DFT results

Q: What does DFT-PBE give for tetragonal Al₈Fe₄Er [I4/mmm, No. 139]?
A: The cell volume is 377.8 Å³ and the number of atoms in the cell is 26.